Computed values

According to r²SCAN, NdThCo$_4$ (Pmmm) has a cell volume V (Z = 1) of 112.7 Å³ and a volume per atom of 18.79 Å³.

At the MACE-MPA-0 (machine-learned potential) level, RuCo$_2$NiSi$_8$ (P4/mmm) shows a unit cell volume of 162.8 Å³, a number of atoms in the cell of 12 and a volume per atom of 13.57 Å³.